Task: estimate the HSE06 result for Be substituting for Ni in Ni2SiO4 (space group Fd-3m) (25% Be).
Answer: average distance from the dopant site to its 6 nearest neighbors 2.024 Å and relative change in volume per atom -2.812 %